First-principles data

SCAN predicts that PtCdPb (space group P-43m) has a conventional cell volume of 274.9 Å³ and a number of formula units Z of 4.